{"compound": "thallium chromium vanadium sulfide (TlCr₂V₃S₈)", "space_group": "Cm, #8", "method": "r²SCAN", "cell volume (28 atoms) [Å³]": 514.1}
{"compound": "NaMg5", "space_group": "P6/mmm", "method": "GGA-PBEsol", "cell volume (Z = 1) [Å³]": 159.7, "volume per atom [Å³]": 26.61}
{"compound": "MnP-type chromium(III) phosphide", "space_group": "Pnma, #62", "method": "GGA-PBE", "cell volume [Å³]": 97.36, "number of atoms in the cell": 8}
{"compound": "caesium calcium chloride (CsCaCl₃)", "space_group": "I4/mcm, #140", "method": "r2SCAN+rVV10", "cell volume [Å³]": 617.6, "number of formula units Z": 4}